[r2SCAN] Mn3FeCo2Ni6 (Pmm2) (remark: doubtful: it relaxed to a cell whose proportions differ from the given one's by over 8%): volume = 11.5 Å³/atom
[GFN1-xTB (tight binding)] B₃AlP₃As (Amm2, no. 38), at a pressure of 4.5 GPa: volume = 14.1 Å³/atom